Calculated properties

BaLaPd8B2 (P6/mmm) by r²SCAN => elastic stiffness constant C11 203 GPa, elastic stiffness constant C12 99.7 GPa, elastic stiffness constant C13 76.2 GPa, elastic stiffness constant C33 216 GPa, elastic stiffness constant C44 40.2 GPa
SrRh2GeP (I4mm) by r²SCAN => elastic stiffness constant C11 189 GPa, elastic stiffness constant C12 78.4 GPa, elastic stiffness constant C13 54.0 GPa, elastic stiffness constant C33 64.4 GPa, elastic stiffness constant C44 33.2 GPa, elastic stiffness constant C66 97.0 GPa
Sr7Ni (C2/c) by r²SCAN => elastic stiffness constant C46 0.7 GPa
Pt3Zn5 (Cmmm) by r²SCAN => elastic stiffness constant C11 233 GPa, elastic stiffness constant C12 145 GPa, elastic stiffness constant C13 143 GPa, elastic stiffness constant C22 229 GPa, elastic stiffness constant C23 128 GPa, elastic stiffness constant C33 235 GPa
MgIrBi (F-43m) by r²SCAN => elastic stiffness constant C11 136 GPa, elastic stiffness constant C12 72.3 GPa, elastic stiffness constant C44 31.9 GPa
LaMgN3 (P-1) by r²SCAN => elastic stiffness constant C44 39.0 GPa, elastic stiffness constant C55 71.3 GPa, elastic stiffness constant C66 61.0 GPa, elastic stiffness constant C14 -5.0 GPa, elastic stiffness constant C15 -10.3 GPa, elastic stiffness constant C16 -2.7 GPa
Zr6NbZn (Fmmm) by r²SCAN => elastic stiffness constant C44 53.3 GPa, elastic stiffness constant C55 13.1 GPa, elastic stiffness constant C66 56.7 GPa
CrPSe2S2 (C2/m) by r²SCAN+rVV10 => elastic stiffness constant C11 120 GPa, elastic stiffness constant C12 32.9 GPa, elastic stiffness constant C13 16.1 GPa, elastic stiffness constant C22 79.7 GPa, elastic stiffness constant C23 9.3 GPa, elastic stiffness constant C33 26.3 GPa